Computed values

## orthorhombic TaPdPt [Ama2, orthorhombic]
r²SCAN results
shear modulus: 75.4 GPa
Young's modulus: 205 GPa
Poisson ratio: 0.36
density: 16.7 g/cm³
hydrostatic bulk modulus: 241 GPa
universal anisotropy index: 2.6

## monoclinic K4HClBr2 [P2/m, monoclinic]
PBEsol results
volume: 31 Å³/atom

## LaInWO6 [P-31c]
r²SCAN results
mean electron effective mass: 0.87 m_e

## trigonal SrAg2Se2 [P-3m1, trigonal], electrons
HSE06 + SOC results
Seebeck coefficient at 300 K (doping 1e+18 per cm³): -254 μV/K
Seebeck coefficient at 300 K (doping 1e+19 per cm³): -95 μV/K
Seebeck coefficient at 300 K (doping 1e+20 per cm³): -26 μV/K

## orthorhombic SrAuGa [Imm2, orthorhombic]
r²SCAN results
bulk modulus: 53 GPa

## orthorhombic Sr2YBiCu2O7 [Ima2, orthorhombic]
r2SCAN shifted to the HSE06 gap results
refractive index at long wavelengths: 2.37
electronic permittivity: 5.59
refractive index at 589 nm: 2.76
birefringence at long wavelengths: 0.234
birefringence at 589 nm: 0.368
onset of direct absorption at 1 per μm: 2.19 eV

## rock-salt cerium nitride, (210) facet
LDA results
surface energy: 1.6 J/m2

## rhombohedral ScRh4Ga3 [R-3m, rhombohedral], (10-10) facet, 6.2 Å film
r²SCAN results
surface energy: 1.9 J/m2

## tetragonal Ca6ZnIn [I4/mmm, tetragonal]
r²SCAN results
remark: metallic, and in good metals electrons carry most of the heat
bulk over shear modulus: 1.46
longitudinal sound speed: 4.27 km/s
transverse sound speed: 2.56 km/s
mean sound speed: 2.83 km/s
Debye temperature: 258 K
minimum lattice thermal conductivity: 0.49 W/(m K)

## orthorhombic calcium orthostannate (Ca2SnO4) [Cmce, orthorhombic]
r²SCAN results
mean Bader charge (Ca): 1.59 e
mean Bader charge (Sn): 2.55 e
mean Bader charge (O): -1.43 e

## monoclinic ScSbS3 [P21/m, monoclinic], electrons
r2SCAN + SOC results
remark: The undoped crystal's own electrons and holes change the coefficient by 10 μV/K or more up to 10¹⁸ per cm³ at 900 K, and the second set's often at heavier doping and lower temperature too. Those values hang on the gap, and on giving electrons and holes the same relaxation time. r2SCAN usually makes a gap too narrow. HSE06 gives these bands a gap of 1.31 eV
Seebeck coefficient at 900 K (doping 1e+18 per cm³): -424 μV/K
Seebeck coefficient at 900 K (doping 1e+19 per cm³): -443 μV/K
Seebeck coefficient at 900 K (doping 1e+20 per cm³): -251 μV/K
Seebeck coefficient at 900 K (doping 1e+21 per cm³): -81 μV/K

## AgInCl4 [I-4], on the lattice of NaInCl4
GW (G0W0 from HSE06) results
theoretical band gap: 5.0 eV

## Y4MgS7 [Cm]
r²SCAN results
electron mass (along b): 0.34 m_e
electron mass (at 3° from a): 0.69 m_e
electron mass (at 3° from the normal to the ab plane): 2.9 m_e

## orthorhombic ordered Sn0.5Ge0.5O2 [Cmmm, orthorhombic], hydrogen at an interstitial site (H(i))
r2SCAN with HSE06 band edges results
transition level above valence band (+1/0): 2.95 eV
transition level below conduction band (+1/0): 0.02 eV

## monoclinic VSb4 [C2/c, monoclinic]
r²SCAN results
remark: doubtful: it relaxed to a cell whose proportions differ from the given one's by over 8%
lowest optical phonon at the zone centre (negative if imaginary): 50.25 cm⁻¹

## SiGe (001) with an Yb3Ge5 overlayer
r2SCAN with HSE06 band edges results
electron barrier: 0.41 eV
hole barrier: 0.63 eV

## CoPdP [P4/nmm], Ni substituting for Co, 1 in 8
r²SCAN results
lattice constant a: 3.592 Å
lattice constant c: 5.795 Å
mean distance from the doped site to its 4 nearest neighbours: 2.240 Å
change in volume per atom: 0.346 %

## CaNiIrGe2 [I-4m2]
r²SCAN results
theoretical band gap with spin-orbit coupling: 0.00 eV

## rhombohedral Mg3SnSeTe3 [R3m, rhombohedral]
HSE06 results
theoretical band gap: 0.6 eV

## orthorhombic CsBa2US5 [Immm, orthorhombic]
r2SCAN+rVV10 results
energy above hull: 0.0 meV/atom
cohesive energy: 4.99 eV/atom
density: 4.59 g/cm³
formation energy with spin-orbit coupling: -2.046 eV/atom

## monoclinic PtIrO4 [P2/m, monoclinic]
HSE06 results
theoretical band gap: 0.7 eV

## orthorhombic Na2BaNb2O7 [Imm2, orthorhombic]
r²SCAN results
field gradient Vzz (Na): 1.01 ×10²¹ V/m²
field gradient's asymmetry (Na): 0.97
quadrupole coupling size (Na): 2.54 MHz
highest NQR line (Na): 1.46 MHz
field gradient Vzz (Ba): 2.08 ×10²¹ V/m²
field gradient's asymmetry (Ba): 0.45

## PbMgO3 [R3c]
r²SCAN results
formation energy: -1.8 eV/atom

## trigonal TiSn2Te6 [P-31m, trigonal]
rVV10 results
remark: doubtful: it relaxed to a cell whose proportions differ from the given one's by over 8%
lowest optical phonon at the zone centre (negative if imaginary): 28.94 cm⁻¹

## B2 ScPd, (100) facet, outermost layer Sc, subsurface Pd
r²SCAN results
work function: 3.6 eV

## amorphous Ge46As18Se36
r2SCAN+rVV10 results
remark: a learned potential made the glass
electronic dielectric constant: 12.9
static dielectric constant: 22.6

## P63/mmc Ti2AlC(0001) on Pbcn BiVO4(010)
r2SCAN+rVV10 results
remark: this method failed a lab check: work of separation
work of separation: 3.77 J/m²

## rhombohedral Sr2NiGa [R3m, rhombohedral]
r2SCAN+rVV10 results
barrier to sliding: 0.86 meV/Å²
barrier to sliding, at the harder gap if there are two: 0.86 meV/Å²

## orthorhombic Ba4Au3Br [Cmmm, orthorhombic]
r²SCAN results
elastic constant (C11): 42.3 GPa
elastic constant (C12): 14.4 GPa
elastic constant (C13): 25.6 GPa
elastic constant (C22): 56.1 GPa
elastic constant (C23): 12.2 GPa
elastic constant (C33): 43.5 GPa

## triclinic SrAg2GeSeS3 [P1, triclinic]
r²SCAN results
remark: signs depend on the cell's orientation
Pockels coefficient (r13): -0.46 pm/V
Pockels coefficient (r12): 0.44 pm/V
Pockels coefficient (r61): -0.14 pm/V
Pockels coefficient (r23): 0.13 pm/V
Pockels coefficient (r63): 0.12 pm/V
Pockels coefficient (r33): -0.11 pm/V

## monoclinic SrY4S5 [C2/m, monoclinic]
r²SCAN results
wavelength (dip in reflectance): 390 nm
reflectance (dip in reflectance): 4 %

## cubic double perovskite cesium silver indium bromide
HSEsol results
volume: 33 Å³/atom